Compound, Space group, Method, Result
Hg4Te3S, "P-43m, no. 215", r²SCAN, unit cell volume 264.8 Å³; number of atoms in the cell 8; volume per atom 33.10 Å³
MgCu2SiS2Se2, "Fmm2, no. 42", PBEsol+D3(BJ), unit cell volume 618.0 Å³; number of formula units Z 4
Yb2FeH6, Fm-3m, GGA-PBEsol, unit cell volume (Z = 4) 312.1 Å³; volume per atom 8.670 Å³
In2Ga2AsSb3, Pmm2, GGA-PBEsol, unit cell volume (8 atoms) 239.3 Å³
rubidium hexafluorobromate, "R-3m, no. 166", SevenNet-l3i5 (machine-learned potential), unit cell volume (hexagonal axes) 428.2 Å³; number of atoms in the cell 24
BaCaSc8Ga10, "I4/mmm, no. 139", r²SCAN, unit cell volume (40 atoms) 819.2 Å³
Y5In3, "P63/mcm, no. 193", r²SCAN, unit cell volume (Z = 2) 470.7 Å³
Ni2IrPt2, "R-3m, no. 166", r²SCAN, "unit cell volume (hexagonal axes, 15 atoms) 203.1 Å³; volume per atom 13.54 Å³"